Compound & Symmetry & Theory & Diffusion Monte Carlo cohesive energy [eV atom⁻¹] \\
\hline
chalcopyrite MgSiAs2 & I-42d & diffusion Monte Carlo on cohesion (with LDA's fixed nodes) & 3.42 \\
NaScSe$_2$ & R$\bar{3}$m & diffusion Monte Carlo on cohesion (with LDA's fixed nodes) & 4.31 \\